- C8H15ClN2O [P-1]: r2SCAN+rVV10 shifted to the HSE06 gap onset of direct absorption at 1 per μm 5.55 eV, computed onset above band gap 0.19 eV, onset of direct absorption at 10 per μm 5.84 eV, direct absorption at 589 nm 0.00 per μm, efficiency of an ideal solar cell 0.5 μm thick by direct absorption 0.0 %
- monoclinic ordered RbNaPSe3 [#12]: r2SCAN+rVV10 shifted to the HSE06 gap onset of direct absorption at 1 per μm 3.44 eV, computed onset above band gap 0.46 eV, onset of direct absorption at 10 per μm 4.10 eV, direct absorption at 589 nm 0.00 per μm, efficiency of an ideal solar cell 0.5 μm thick by direct absorption 1.4 %
- rhombohedral CaGe(BO3)2 [#148]: r2SCAN shifted to the HSE06 gap onset of direct absorption at 1 per μm 6.95 eV, computed onset above band gap 0.25 eV, onset of direct absorption at 10 per μm 7.62 eV, direct absorption at 589 nm 0.00 per μm, efficiency of an ideal solar cell 0.5 μm thick by direct absorption 0.0 %
- monoclinic Rb2KInCl4 [#10]: r2SCAN+rVV10 shifted to the HSE06 gap onset of direct absorption at 1 per μm 4.31 eV, computed onset above band gap 0.20 eV, onset of direct absorption at 10 per μm 4.70 eV, direct absorption at 589 nm 0.00 per μm, efficiency of an ideal solar cell 0.5 μm thick by direct absorption 0.0 %
- rhombohedral ordered Cs0.375Rb0.5K0.125Cl [#166]: r2SCAN+rVV10 shifted to the HSE06 gap onset of direct absorption at 1 per μm 6.29 eV, computed onset above band gap 0.03 eV, onset of direct absorption at 10 per μm 7.00 eV, direct absorption at 589 nm 0.00 per μm, efficiency of an ideal solar cell 0.5 μm thick by direct absorption 0.0 %
- rhombohedral SrZr4(AsO4)6 [#148]: r2SCAN shifted to the HSE06 gap onset of direct absorption at 1 per μm 6.43 eV, computed onset above band gap 0.03 eV, onset of direct absorption at 10 per μm 6.87 eV, direct absorption at 589 nm 0.00 per μm, efficiency of an ideal solar cell 0.5 μm thick by direct absorption 0.0 %
- trigonal Ca3Fe3SbSi2O14 [#150]: r2SCAN+U shifted to the HSE06 gap onset of direct absorption at 1 per μm 4.29 eV, computed onset above band gap 0.22 eV, onset of direct absorption at 10 per μm 4.72 eV, direct absorption at 589 nm 0.00 per μm, efficiency of an ideal solar cell 0.5 μm thick by direct absorption 0.0 %
- monoclinic Sm2SeO6 [#14]: r2SCAN shifted to the HSE06 gap (remark: 4f levels left out) onset of direct absorption at 1 per μm 5.24 eV, computed onset above band gap 0.39 eV, onset of direct absorption at 10 per μm 5.54 eV, direct absorption at 589 nm 0.00 per μm, efficiency of an ideal solar cell 0.5 μm thick by direct absorption 0.0 %